Computed values

Mn₂CoSn [Imm2] / DFT-r2SCAN / shear modulus G: 43 GPa / Young's modulus (Y): 113 GPa
Tl₃Sr₂YO₈ [P2₁/m] / DFT-r2SCAN / shear modulus G: 48 GPa / Young's modulus (Y): 126 GPa
Sr4Te2SeS [P2/m] / r2SCAN+rVV10 / shear modulus G: 27.6 GPa / Young's modulus (Y): 68.0 GPa / Poisson's ratio σ: 0.23 / calculated density: 4.55 g/cm^3 / bulk modulus: 42.5 GPa / universal anisotropy index A^U: 0.72
CsHSO4 [P21/c] / DFT-r2SCAN / shear modulus G: 8.2 GPa / Young's modulus (Y): 21.5 GPa / Poisson's ratio σ: 0.31 / calculated density: 3.32 g/cm^3 / bulk modulus: 17.7 GPa / universal anisotropy index A^U: 0.76 [experimental value: density = 3.352 g/cm³ (289 K)]